[hybrid DFT (HSE06)] CaBiGaB2O7 [Cmm2, orthorhombic]: electronic permittivity = 3.74, refractive index = 1.94, birefringence = 0.077, reflectance below the gap = 0.102, electronic polarisability = 15.0 Å³ per formula unit